Simulation summary

Calculations on Ba₃Ag₄Al₄ intermetallic (Cmcm) with r²SCAN yield a conventional cell volume (Z = 4) of 1164 Å³. With r²SCAN, we obtain for Zn₂P₂O₇ (C2/c) a volume of the unit cell (44 atoms) of 488.0 Å³ and a volume per atom of 11.09 Å³. With GAM, we obtain for LiCu3 (R-3m) a unit cell volume (hexagonal axes, Z = 3) of 155.6 Å³. Calculations on Heusler TiMnCo₂ with PET-OMat-S (machine-learned potential) yield a cell volume V of 199.9 Å³, a number of atoms in the cell of 16 and a volume per atom of 12.50 Å³. With GGA-PBE, we obtain for the indium aluminum sulfide InAlS₃ (R3̄c) a unit cell volume (hexagonal axes) of 594.0 Å³ and a number of formula units Z of 6. Calculations on the vanadium tantalum carbide VTaC₂ (P4/mmm) with LDA yield a cell volume (Z = 1) of 39.53 Å³ and a volume per atom of 9.883 Å³. With r2SCAN+U, we obtain for the copper magnesium nickel oxide CuMg₁₁Ni₁₂O₂₄ (Cm) a volume of the unit cell of 882.2 Å³, a number of formula units Z of 2 and a volume per atom of 9.190 Å³. Calculations on CuCs₂B₂O₅ (Cc) with r2SCAN+rVV10 yield a conventional cell volume (Z = 4) of 618.4 Å³. Calculations on RhPCl₂ (P3m1) with rVV10 yield a cell volume (Z = 1) of 81.60 Å³. Calculations on the cesium lithium niobium oxide CsLi₆NbO₆ (R3̄m) with r²SCAN yield a conventional cell volume (hexagonal axes) of 441.4 Å³ and a number of atoms in the cell of 42. Calculations on Ge₅S₂Se₂Te (R3m) with HSE yield a volume of the conventional unit cell (hexagonal axes) of 694.1 Å³, a number of atoms in the cell of 30 and a volume per atom of 23.14 Å³. Calculations on the ruthenium silver phosphide Ru₂AgP₃ (P4₂/mmc) with r2SCAN+rVV10 yield a unit cell volume (Z = 2) of 181.7 Å³ and a volume per atom of 15.14 Å³.